## ordered Hg0.5Cd0.5Se [P-4m2, No. 115]
HSE06+D3 results
cell volume V (4 atoms): 111.8 Å³

## In2O [Pn-3m]
revPBE results
volume of the conventional unit cell (Z = 2): 141.3 Å³
volume per atom: 23.55 Å³

## hexagonal tungstia [P6/mmm, No. 191]
GGA-PBEsol results
unit cell volume: 179.9 Å³
number of atoms in the cell: 12

## Al3CuRh2 [P4/mmm, No. 123]
r2SCAN+SOC results
unit-cell volume: 78.70 Å³
number of formula units Z: 1

## stannite CZGeSe
r²SCAN results
unit-cell volume: 348.3 Å³
number of formula units Z: 2
volume per atom: 21.77 Å³

## Ni4PtAl5 [P4/mmm]
GGA-PBEsol results
unit cell volume: 122.5 Å³
number of formula units Z: 1

## Zn5CdSe6 [R3m, No. 160]
r2SCAN+rVV10 results
unit cell volume (hexagonal axes): 840.7 Å³
number of atoms in the cell: 36

## VMn3Rh4 [Pmmm]
r²SCAN results
volume of the conventional unit cell: 111.6 Å³
number of atoms in the cell: 8
volume per atom: 13.95 Å³

## RbRu2O6H [Cm, No. 8]
r2SCAN+rVV10 results
unit cell volume (Z = 2): 298.2 Å³

## CuCaOSe [Cmcm, No. 63]
GGA-PBE results
volume of the unit cell (16 atoms): 267.7 Å³
volume per atom: 16.73 Å³

## Zr5SiN8 [F-43m]
PET-OMAD-S (machine-learned potential) results
cell volume (Z = 4): 701.1 Å³
volume per atom: 12.52 Å³

## NbZrBi3O9 [P2_1, No. 4]
r²SCAN results
unit-cell volume (Z = 2): 399.0 Å³

## LiMg3GaO5 [Cm]
HSE results
volume of the unit cell (20 atoms): 180.2 Å³

## CsCl-type AgSc
r²SCAN results
cell volume (2 atoms): 40.00 Å³

## RuCs2F2I3Br [Fmm2, No. 42]
SevenNet-0 (machine-learned potential) results
remark: doubtful: it relaxed to a cell whose proportions differ from the given one's by over 8%
conventional cell volume (Z = 4): 1346 Å³

## AlBa2GeP [P2_1/m, No. 11]
GGA-PBEsol results
cell volume: 294.2 Å³
number of formula units Z: 2

## GeSiC [P3m1, No. 156]
PET-OMat-S (machine-learned potential) results
cell volume (6 atoms): 84.89 Å³

## marcasite-type ruthenium ditelluride [Pnnm, No. 58]
r2SCAN+rVV10 results
volume of the conventional unit cell: 137.2 Å³
number of formula units Z: 2

## W3Nb [P4/mmm, No. 123]
DFT-LDA results
cell volume: 63.26 Å³
number of atoms in the cell: 4

## PtPdS2 [P-3m1, No. 164]
revPBE results
cell volume V: 68.61 Å³
number of formula units Z: 1

## AgIn2PS2 [I-4m2]
DFT-LDA results
unit cell volume: 287.5 Å³
number of formula units Z: 2

## Mo5Ti2 [C2/m, No. 12]
EAM (force field) results
conventional cell volume (14 atoms): 225.1 Å³

## L12 Ni3Cr [Pm-3m, No. 221]
SevenNet-l3i5 (machine-learned potential) results
conventional cell volume: 44.36 Å³
number of atoms in the cell: 4

## Mg2GeSe4 [Fd-3m, No. 227]
LC-ωPBE results
remark: doubtful: the cell may not be fully relaxed
unit-cell volume (56 atoms): 1236 Å³
volume per atom: 22.06 Å³

## Zn7Hg7GdLiSe8S8 [Cm, No. 8]
r2SCAN+rVV10 results
unit cell volume (Z = 2): 1548 Å³

## SnSi3C2Ge2 [P3m1, No. 156]
PBEsol+D3 results
cell volume (8 atoms): 134.0 Å³
volume per atom: 16.74 Å³

## CsAg2LaCl6 [C2/c]
r2SCAN+rVV10 results
cell volume (Z = 4): 1265 Å³

## SnCa2Te3 [P-3m1, No. 164]
rev-vdW-DF2 results
volume of the conventional unit cell (6 atoms): 196.8 Å³

## Ti2WTaC4 [P3m1, No. 156]
r²SCAN results
unit cell volume (Z = 1): 86.66 Å³
volume per atom: 10.83 Å³

## ordered InSb0.5As0.5 [P-4m2, No. 115]
r2SCAN+rVV10 results
cell volume: 125.3 Å³
number of atoms in the cell: 4
volume per atom: 31.32 Å³

## PbCaN2 [R-3m, No. 166]
r2SCAN+rVV10 results
unit-cell volume (hexagonal axes, Z = 3): 170.8 Å³

## ThYB2N2 [Amm2, No. 38]
r²SCAN results
volume of the conventional unit cell (Z = 2): 152.4 Å³
volume per atom: 12.70 Å³